DFT results

Q: What does PBEsol+DMFT give for VS2 in P42/mnm?
A: The electronic heat capacity coefficient γ is 9.366 mJ/(mol K²).

Q: What does PBEsol+DMFT give for WMoO₄ in Imm2, No. 44?
A: The electronic heat capacity coefficient γ is 7.896 mJ/(mol K²).

Q: What does PBEsol+DMFT give for the (111) surface of Nb in Fd-3m (6.6 Å film)?
A: The electronic heat capacity coefficient γ is 2.313 mJ/(mol K²).

Task: estimate the PBEsol+DMFT result for the (100) surface of TiV2N in P4/nmm (7.5 Å film).
Answer: electronic heat capacity coefficient γ 14.784 mJ/(mol K²)

Q: What does PBEsol+DMFT give for HfNb2Mo in P4/mmm?
A: The electronic heat capacity coefficient γ is 13.312 mJ/(mol K²).

Task: estimate the PBEsol+DMFT result for HfZrRu₂Sb₂ in P4̄m2, No. 115.
Answer: electronic heat capacity coefficient γ 19.548 mJ/(mol K²)

Q: What does PBEsol+DMFT give for YTiGe in P4/nmm, No. 129?
A: The electronic heat capacity coefficient γ is 8.109 mJ/(mol K²).

Task: estimate the PBEsol+DMFT result for Ti₂WCu in P4/mmm, No. 123.
Answer: electronic heat capacity coefficient γ 10.128 mJ/(mol K²)

Q: What does PBEsol+DMFT give for AlNi₆Cu in P4/mmm, No. 123?
A: The electronic heat capacity coefficient γ is 57.608 mJ/(mol K²).

Q: What does PBEsol+DMFT give for NiSbSn in R3̄m, No. 166?
A: The electronic heat capacity coefficient γ is 3.990 mJ/(mol K²).

Q: What does PBEsol+DMFT give for rutile vanadium dioxide (VO2)?
A: The electronic heat capacity coefficient γ is 20.862 mJ/(mol K²).

Q: What does PBEsol+DMFT give for titanium aluminide (TiAl) in Pmma, No. 51?
A: The electronic heat capacity coefficient γ is 6.226 mJ/(mol K²).